Computed values

Compound, Symmetry, Case, Theory, Remark, Result
NbLi5O5, C2/m, free holes, r2SCAN with spin–orbit coupling, -, thermoelectric power at 900 K and a carrier density of 1e+18 cm⁻³ 858 μV/K; thermoelectric power at 900 K and a carrier density of 1e+19 cm⁻³ 660 μV/K; thermoelectric power at 900 K and a carrier density of 1e+20 cm⁻³ 462 μV/K; thermoelectric power at 900 K and a carrier density of 1e+21 cm⁻³ 266 μV/K
Bi3SbSe6, P21/m, free holes, r2SCAN with spin–orbit coupling, "The undoped crystal's own electrons and holes change the coefficient by 10 μV/K or more up to 10¹⁸ per cm³ at 600 K and up to 10¹⁹ at 900 K, and the second set's often at heavier doping and lower temperature too. Those values, of which some even have their sign reversed, hang on the gap, and on giving electrons and holes the same relaxation time. r2SCAN usually makes a gap too narrow. HSE06 gives these bands a gap of 0.86 eV", thermoelectric power at 900 K and a carrier density of 1e+18 cm⁻³ -198 μV/K; thermoelectric power at 900 K and a carrier density of 1e+19 cm⁻³ 194 μV/K; thermoelectric power at 900 K and a carrier density of 1e+20 cm⁻³ 325 μV/K; thermoelectric power at 900 K and a carrier density of 1e+21 cm⁻³ 148 μV/K
Sr2MgB2O6, R-3m, negative charge carriers (e⁻), HSE06 with spin–orbit coupling, -, thermoelectric power at 900 K and a carrier density of 1e+18 cm⁻³ -554 μV/K; thermoelectric power at 900 K and a carrier density of 1e+19 cm⁻³ -357 μV/K; thermoelectric power at 900 K and a carrier density of 1e+20 cm⁻³ -173 μV/K
BiSr4AsO, I4mm, free holes, r2SCAN with spin–orbit coupling, -, thermoelectric power at 900 K and a carrier density of 1e+18 cm⁻³ 566 μV/K; thermoelectric power at 900 K and a carrier density of 1e+19 cm⁻³ 377 μV/K; thermoelectric power at 900 K and a carrier density of 1e+20 cm⁻³ 189 μV/K; thermoelectric power at 900 K and a carrier density of 1e+21 cm⁻³ 73 μV/K
CuBi3S5, C2/m, free holes, r2SCAN with spin–orbit coupling, "The undoped crystal's own electrons and holes change the coefficient by 10 μV/K or more up to 10¹⁹ per cm³ at 300 K, up to 10²⁰ at 600 K and up to 10²⁰ at 900 K, and the second set's often at heavier doping and lower temperature too. Those values, of which some even have their sign reversed, hang on the gap, and on giving electrons and holes the same relaxation time. r2SCAN usually makes a gap too narrow. HSE06 gives these bands a gap of 0.38 eV", thermoelectric power at 900 K and a carrier density of 1e+18 cm⁻³ -2 μV/K; thermoelectric power at 900 K and a carrier density of 1e+19 cm⁻³ 7 μV/K; thermoelectric power at 900 K and a carrier density of 1e+20 cm⁻³ 88 μV/K; thermoelectric power at 900 K and a carrier density of 1e+21 cm⁻³ 118 μV/K
Bi2Mg2Sr, P-3m1, free holes, r2SCAN with spin–orbit coupling, "The undoped crystal's own electrons and holes change the coefficient by 10 μV/K or more up to 10¹⁸ per cm³ at 600 K and up to 10¹⁹ at 900 K, and the second set's often at heavier doping and lower temperature too. Those values hang on the gap, and on giving electrons and holes the same relaxation time. r2SCAN usually makes a gap too narrow. HSE06 gives these bands a gap of 0.50 eV", thermoelectric power at 900 K and a carrier density of 1e+18 cm⁻³ 49 μV/K; thermoelectric power at 900 K and a carrier density of 1e+19 cm⁻³ 313 μV/K; thermoelectric power at 900 K and a carrier density of 1e+20 cm⁻³ 166 μV/K
calcium-intercalated graphite (CaC6), -, free holes, r2SCAN with spin–orbit coupling, "The undoped crystal's own electrons and holes change the coefficient by 10 μV/K or more up to 10²¹ per cm³ at 300 K, up to 10²¹ at 600 K and up to 10²¹ at 900 K, and the second set's often at heavier doping and lower temperature too. Those values, of which some even have their sign reversed, hang on the overlap, and on giving electrons and holes the same relaxation time. r2SCAN can close a real gap. HSE06 gives these bands no gap", thermoelectric power at 900 K and a carrier density of 1e+18 cm⁻³ -5 μV/K; thermoelectric power at 900 K and a carrier density of 1e+19 cm⁻³ -5 μV/K; thermoelectric power at 900 K and a carrier density of 1e+20 cm⁻³ -5 μV/K; thermoelectric power at 900 K and a carrier density of 1e+21 cm⁻³ -5 μV/K
CsCl-type TlI, -, free holes, HSE06 with spin–orbit coupling, -, thermoelectric power at 900 K and a carrier density of 1e+18 cm⁻³ 793 μV/K; thermoelectric power at 900 K and a carrier density of 1e+19 cm⁻³ 598 μV/K; thermoelectric power at 900 K and a carrier density of 1e+20 cm⁻³ 402 μV/K; thermoelectric power at 900 K and a carrier density of 1e+21 cm⁻³ 211 μV/K
BiScSe3, P21/m, electrons, r2SCAN with spin–orbit coupling, "The undoped crystal's own electrons and holes change the coefficient by 10 μV/K or more up to 10¹⁸ per cm³ at 600 K and up to 10¹⁹ at 900 K, and the second set's often at heavier doping and lower temperature too. Those values hang on the gap, and on giving electrons and holes the same relaxation time. r2SCAN usually makes a gap too narrow. HSE06 gives these bands a gap of 0.84 eV", thermoelectric power at 900 K and a carrier density of 1e+18 cm⁻³ -105 μV/K; thermoelectric power at 900 K and a carrier density of 1e+19 cm⁻³ -360 μV/K; thermoelectric power at 900 K and a carrier density of 1e+20 cm⁻³ -214 μV/K; thermoelectric power at 900 K and a carrier density of 1e+21 cm⁻³ -60 μV/K
TlMg2Li, Fm-3m, free holes, HSE06 with spin–orbit coupling, -, thermoelectric power at 900 K and a carrier density of 1e+18 cm⁻³ -16 μV/K; thermoelectric power at 900 K and a carrier density of 1e+19 cm⁻³ -16 μV/K; thermoelectric power at 900 K and a carrier density of 1e+20 cm⁻³ -15 μV/K; thermoelectric power at 900 K and a carrier density of 1e+21 cm⁻³ -3 μV/K
TiNb2O7, Cm, holes, r2SCAN with spin–orbit coupling, "The holes are so heavy that they may hop rather than move in bands, which the calculation assumes", thermoelectric power at 900 K and a carrier density of 1e+18 cm⁻³ 769 μV/K; thermoelectric power at 900 K and a carrier density of 1e+19 cm⁻³ 570 μV/K; thermoelectric power at 900 K and a carrier density of 1e+20 cm⁻³ 372 μV/K; thermoelectric power at 900 K and a carrier density of 1e+21 cm⁻³ 170 μV/K
β-MoO3, P21/c, holes, HSE06 with spin–orbit coupling, -, thermoelectric power at 900 K and a carrier density of 1e+18 cm⁻³ 843 μV/K; thermoelectric power at 900 K and a carrier density of 1e+19 cm⁻³ 645 μV/K; thermoelectric power at 900 K and a carrier density of 1e+20 cm⁻³ 446 μV/K; thermoelectric power at 900 K and a carrier density of 1e+21 cm⁻³ 248 μV/K
KZnBH4Cl2, P21/m, free holes, r2SCAN with spin–orbit coupling, "The holes are so heavy that they may hop rather than move in bands, which the calculation assumes", thermoelectric power at 900 K and a carrier density of 1e+18 cm⁻³ 791 μV/K; thermoelectric power at 900 K and a carrier density of 1e+19 cm⁻³ 593 μV/K; thermoelectric power at 900 K and a carrier density of 1e+20 cm⁻³ 394 μV/K; thermoelectric power at 900 K and a carrier density of 1e+21 cm⁻³ 195 μV/K
Mg2Ir5SiB2, P4/mbm, holes, HSE06 with spin–orbit coupling, -, thermoelectric power at 900 K and a carrier density of 1e+18 cm⁻³ 10 μV/K; thermoelectric power at 900 K and a carrier density of 1e+19 cm⁻³ 10 μV/K; thermoelectric power at 900 K and a carrier density of 1e+20 cm⁻³ 9 μV/K
CaSnO3, Cmcm, electrons, HSE06 with spin–orbit coupling, -, thermoelectric power at 900 K and a carrier density of 1e+18 cm⁻³ -501 μV/K; thermoelectric power at 900 K and a carrier density of 1e+19 cm⁻³ -306 μV/K; thermoelectric power at 900 K and a carrier density of 1e+20 cm⁻³ -130 μV/K
CaSrBa2Te4, P2/m, negative charge carriers (e⁻), HSE06 with spin–orbit coupling, -, thermoelectric power at 900 K and a carrier density of 1e+18 cm⁻³ -627 μV/K; thermoelectric power at 900 K and a carrier density of 1e+19 cm⁻³ -430 μV/K; thermoelectric power at 900 K and a carrier density of 1e+20 cm⁻³ -238 μV/K; thermoelectric power at 900 K and a carrier density of 1e+21 cm⁻³ -85 μV/K
Mg2BaP2, P-3m1, free holes, HSE06 with spin–orbit coupling, -, thermoelectric power at 900 K and a carrier density of 1e+18 cm⁻³ 726 μV/K; thermoelectric power at 900 K and a carrier density of 1e+19 cm⁻³ 528 μV/K; thermoelectric power at 900 K and a carrier density of 1e+20 cm⁻³ 333 μV/K; thermoelectric power at 900 K and a carrier density of 1e+21 cm⁻³ 160 μV/K
ReCs3O5, Cmcm, free holes, HSE06 with spin–orbit coupling, "The holes are so heavy that they may hop rather than move in bands, which the calculation assumes", thermoelectric power at 900 K and a carrier density of 1e+18 cm⁻³ 848 μV/K; thermoelectric power at 900 K and a carrier density of 1e+19 cm⁻³ 650 μV/K; thermoelectric power at 900 K and a carrier density of 1e+20 cm⁻³ 451 μV/K; thermoelectric power at 900 K and a carrier density of 1e+21 cm⁻³ 251 μV/K
scheelite-type HfSiO4, I41/a, free holes, HSE06 with spin–orbit coupling, -, thermoelectric power at 900 K and a carrier density of 1e+18 cm⁻³ 850 μV/K; thermoelectric power at 900 K and a carrier density of 1e+19 cm⁻³ 652 μV/K; thermoelectric power at 900 K and a carrier density of 1e+20 cm⁻³ 453 μV/K; thermoelectric power at 900 K and a carrier density of 1e+21 cm⁻³ 258 μV/K
CdI2-type SiS2, -, free holes, r2SCAN with spin–orbit coupling, -, thermoelectric power at 900 K and a carrier density of 1e+18 cm⁻³ 816 μV/K; thermoelectric power at 900 K and a carrier density of 1e+19 cm⁻³ 619 μV/K; thermoelectric power at 900 K and a carrier density of 1e+20 cm⁻³ 421 μV/K; thermoelectric power at 900 K and a carrier density of 1e+21 cm⁻³ 227 μV/K
AsTeSe2, P1, negative charge carriers (e⁻), HSE06 with spin–orbit coupling, -, thermoelectric power at 900 K and a carrier density of 1e+18 cm⁻³ -682 μV/K; thermoelectric power at 900 K and a carrier density of 1e+19 cm⁻³ -486 μV/K; thermoelectric power at 900 K and a carrier density of 1e+20 cm⁻³ -292 μV/K; thermoelectric power at 900 K and a carrier density of 1e+21 cm⁻³ -124 μV/K
Cu3PSe2S2, Pmn21, free holes, HSE06 with spin–orbit coupling, -, thermoelectric power at 900 K and a carrier density of 1e+18 cm⁻³ 697 μV/K; thermoelectric power at 900 K and a carrier density of 1e+19 cm⁻³ 500 μV/K; thermoelectric power at 900 K and a carrier density of 1e+20 cm⁻³ 306 μV/K; thermoelectric power at 900 K and a carrier density of 1e+21 cm⁻³ 141 μV/K
kotoite (Mg3B2O6), -, negative charge carriers (e⁻), r2SCAN with spin–orbit coupling, -, thermoelectric power at 900 K and a carrier density of 1e+18 cm⁻³ -537 μV/K; thermoelectric power at 900 K and a carrier density of 1e+19 cm⁻³ -340 μV/K; thermoelectric power at 900 K and a carrier density of 1e+20 cm⁻³ -158 μV/K
BiGa3(BO3)4, R32, holes, r2SCAN with spin–orbit coupling, -, thermoelectric power at 900 K and a carrier density of 1e+18 cm⁻³ 756 μV/K; thermoelectric power at 900 K and a carrier density of 1e+19 cm⁻³ 558 μV/K; thermoelectric power at 900 K and a carrier density of 1e+20 cm⁻³ 359 μV/K; thermoelectric power at 900 K and a carrier density of 1e+21 cm⁻³ 164 μV/K
HfMgN2, Pnma, negative charge carriers (e⁻), HSE06 with spin–orbit coupling, -, thermoelectric power at 900 K and a carrier density of 1e+18 cm⁻³ -622 μV/K; thermoelectric power at 900 K and a carrier density of 1e+19 cm⁻³ -424 μV/K; thermoelectric power at 900 K and a carrier density of 1e+20 cm⁻³ -232 μV/K; thermoelectric power at 900 K and a carrier density of 1e+21 cm⁻³ -83 μV/K
LiGeNbO5, Pnma, free holes, r2SCAN with spin–orbit coupling, -, thermoelectric power at 900 K and a carrier density of 1e+18 cm⁻³ 792 μV/K; thermoelectric power at 900 K and a carrier density of 1e+19 cm⁻³ 594 μV/K; thermoelectric power at 900 K and a carrier density of 1e+20 cm⁻³ 396 μV/K; thermoelectric power at 900 K and a carrier density of 1e+21 cm⁻³ 197 μV/K
TaYSr2O6, P21/c, negative charge carriers (e⁻), HSE06 with spin–orbit coupling, -, thermoelectric power at 900 K and a carrier density of 1e+18 cm⁻³ -719 μV/K; thermoelectric power at 900 K and a carrier density of 1e+19 cm⁻³ -522 μV/K; thermoelectric power at 900 K and a carrier density of 1e+20 cm⁻³ -331 μV/K; thermoelectric power at 900 K and a carrier density of 1e+21 cm⁻³ -166 μV/K
Ti(PO4)F, C2/c, holes, HSE06 with spin–orbit coupling, -, thermoelectric power at 900 K and a carrier density of 1e+18 cm⁻³ 857 μV/K; thermoelectric power at 900 K and a carrier density of 1e+19 cm⁻³ 659 μV/K; thermoelectric power at 900 K and a carrier density of 1e+20 cm⁻³ 461 μV/K; thermoelectric power at 900 K and a carrier density of 1e+21 cm⁻³ 264 μV/K
LiSrSb, Pnma, electrons, HSE06 with spin–orbit coupling, -, thermoelectric power at 900 K and a carrier density of 1e+18 cm⁻³ -620 μV/K; thermoelectric power at 900 K and a carrier density of 1e+19 cm⁻³ -436 μV/K; thermoelectric power at 900 K and a carrier density of 1e+20 cm⁻³ -251 μV/K; thermoelectric power at 900 K and a carrier density of 1e+21 cm⁻³ -100 μV/K
Ga2InSb3, Cc, free holes, HSE06 with spin–orbit coupling, -, thermoelectric power at 900 K and a carrier density of 1e+18 cm⁻³ 34 μV/K; thermoelectric power at 900 K and a carrier density of 1e+19 cm⁻³ 332 μV/K; thermoelectric power at 900 K and a carrier density of 1e+20 cm⁻³ 170 μV/K
Sr6YGaB6O18, R-3, free holes, HSE06 with spin–orbit coupling, "The holes are so heavy that they may hop rather than move in bands, which the calculation assumes", thermoelectric power at 900 K and a carrier density of 1e+18 cm⁻³ 874 μV/K; thermoelectric power at 900 K and a carrier density of 1e+19 cm⁻³ 675 μV/K; thermoelectric power at 900 K and a carrier density of 1e+20 cm⁻³ 477 μV/K; thermoelectric power at 900 K and a carrier density of 1e+21 cm⁻³ 277 μV/K
Mo2Zn3O9, P21/m, free holes, HSE06 with spin–orbit coupling, -, thermoelectric power at 900 K and a carrier density of 1e+18 cm⁻³ 730 μV/K; thermoelectric power at 900 K and a carrier density of 1e+19 cm⁻³ 532 μV/K; thermoelectric power at 900 K and a carrier density of 1e+20 cm⁻³ 334 μV/K; thermoelectric power at 900 K and a carrier density of 1e+21 cm⁻³ 138 μV/K